crystal	space group	method	ΔH_f [eV per atom]	experiment
GeS2	No. 14	rev-vdW-DF2	-0.33	GeS2 (phase not stated): formation enthalpy = -125.4 kJ/mol (298 K)